With r2SCAN+rVV10, we obtain for InP (110) with a Cu2O (110) overlayer a d_min (film–substrate) of 2.21 Å.

With r²SCAN, we obtain for Al2 C1 S1 (#115) an rms atomic displacement of aluminum per Cartesian direction at 298 K of 0.071 Å, an rms atomic displacement of carbon per Cartesian direction at 298 K of 0.071 Å and an rms atomic displacement of sulfur per Cartesian direction at 298 K of 0.070 Å.

Calculations on C26H34N2O4 (#2) with r2SCAN+rVV10 yield a nitrogen electric field gradient (Vzz) of -9.91 ×10²¹ V/m², a (Vxx − Vyy)/Vzz at the N site of 0.08, a magnitude of CQ(N) of 4.90 MHz and a highest N NQR frequency of 3.77 MHz.

With r²SCAN, we obtain for Cd1 Hg4 Mg1 Te6 (#156) (+1% biaxial strain in the (0001) plane) a mean atomic volume of 35.6 Å³/atom.

Calculations on a small hole polaron in ordered Hf0.5Ti0.5O2 (#88) with r²SCAN yield an energy level above the valence band maximum of 1.54 eV and an activation energy for hopping of 0.14 eV.

Calculations on C16H12FNO5S (#2) with r2SCAN+rVV10 yield an electron band mass of 12.00 m_0.

Calculations on La2 Pd3 Sb4 Zn1 (#115) with r²SCAN yield a density of states at the Fermi level of 0.27 per eV per atom.

With r2SCAN+U, we obtain for Fe1 O8 Pu1 Sc2 (#65) an energy above the hull (EAH) of 66 meV/atom, a crystallographic density Dx of 5.92 g/cm^3 and a ΔEf with SOC of -2.907 eV/atom.